Computed values

1. tungsten oxytetrachloride (WOCl4) (space group I4): DFT (PBEsol) volume of the conventional unit cell 302.2 Å³, number of atoms in the cell 12
2. In2SbBi (space group R3m): DFT-LDA volume of the conventional unit cell (hexagonal axes) 416.1 Å³, number of atoms in the cell 12, volume per atom 34.68 Å³
3. Ta3WN4 (space group P-6m2): r2SCAN meta-GGA volume of the conventional unit cell 84.99 Å³, number of atoms in the cell 8
4. Mn2Fe3 (space group C2/m): HSE06 hybrid DFT (remark: doubtful) conventional cell volume (Z = 2) 142.2 Å³, volume per atom 14.22 Å³
5. CsThOs4P4 (space group P4/mmm): DFT (PBE) conventional cell volume 204.9 Å³, number of atoms in the cell 10
6. SrY2F8 (space group P4/mmm): r2SCAN meta-GGA volume of the unit cell 169.6 Å³, number of formula units Z 1
7. SnSiGe2 (space group Imm2): PET-MAD-S 1.6 (machine-learned potential) conventional cell volume 400.2 Å³, number of formula units Z 4, volume per atom 25.01 Å³
8. Mg4CBr4 (space group I4/mmm): SevenNet-l3i5 (machine-learned potential) unit-cell volume (18 atoms) 366.3 Å³
9. Nd3Te4 (space group I4/mmm): r2SCAN meta-GGA conventional cell volume 505.7 Å³, number of atoms in the cell 14, volume per atom 36.12 Å³
10. Ti4Co6Rh2In3Ge (space group R-3m): r2SCAN meta-GGA volume of the conventional unit cell (hexagonal axes, 48 atoms) 678.2 Å³
11. WO3 (space group Fd-3m): r2SCAN+U unit cell volume (Z = 16) 1076 Å³, volume per atom 16.82 Å³
12. Ba2As (space group Fm-3m): r2SCAN+D3(BJ) conventional cell volume 473.8 Å³, number of atoms in the cell 12
13. calcium tungstate (CaWO4) (space group P2/c): r2SCAN meta-GGA unit cell volume (12 atoms) 153.0 Å³
14. AlBNP (space group P-6m2): PBE+D3(BJ) volume of the conventional unit cell (4 atoms) 56.23 Å³
15. Cd3HgTe4 (space group Amm2): SCAN+rVV10 unit cell volume 578.8 Å³, number of formula units Z 2
16. ordered GaP0.75As0.25 (space group R-3m): DFT (PBEsol) conventional cell volume (hexagonal axes) 408.7 Å³, number of atoms in the cell 24
17. Na2SnSe3 (space group P2_1/c): DFT (PBEsol) unit cell volume (24 atoms) 657.4 Å³
18. NaCl-type lanthanum phosphide: DFT (PBEsol) unit-cell volume 213.5 Å³, number of formula units Z 4
19. Ga3AlP4 (space group I-42m): r2SCAN meta-GGA volume of the conventional unit cell 325.4 Å³, number of formula units Z 2, volume per atom 20.34 Å³
20. Mo3Ir (space group Pm-3n): BEEF-vdW volume of the unit cell (Z = 2) 124.9 Å³
21. FeCoNi (space group I4mm): DFT (PBE) unit cell volume (6 atoms) 67.11 Å³
22. Ge2Si (space group Imm2): optB88-vdW volume of the unit cell 274.4 Å³, number of formula units Z 4
23. PbGe12Si11O46(O2) (space group P1): r2SCAN meta-GGA volume of the conventional unit cell 970.6 Å³, number of atoms in the cell 72
24. Cs2K2OAt2 (space group I4/mmm): PET-MAD-S 1.6 (machine-learned potential) unit cell volume 619.1 Å³, number of atoms in the cell 14, volume per atom 44.22 Å³
25. ordered In0.5Ga0.5Al2NP2 (space group Cm): MACE-MPA-0 (machine-learned potential) cell volume 425.9 Å³, number of atoms in the cell 24
26. La4O4Se3 (space group Amm2): DFT (PBE) unit cell volume 469.9 Å³, number of atoms in the cell 22, volume per atom 21.36 Å³
27. tantalum pentoxide (Ta2O5) (space group C2/m): DFT (PBEsol) (remark: doubtful: a label or description may not fit the structure that was computed) unit cell volume 251.1 Å³, number of formula units Z 2
28. stibioclaudetite (SbAsO3) (space group P21/c): r2SCAN+rVV10 volume of the conventional unit cell (Z = 4) 317.2 Å³
29. ordered Hf0.25Zr0.75C (space group R-3m): r2SCAN meta-GGA cell volume V (hexagonal axes, 24 atoms) 310.3 Å³
30. MgNb3Ni2B4 (space group Pmmm): DFT (PBE) unit cell volume (Z = 1) 115.9 Å³
31. Ti4InCN2 (space group P-6m2): mBEEF unit cell volume 96.30 Å³, number of atoms in the cell 8
32. BaCu2O2 (space group I41/amd): r2SCAN meta-GGA conventional cell volume 329.8 Å³, number of formula units Z 4, volume per atom 16.49 Å³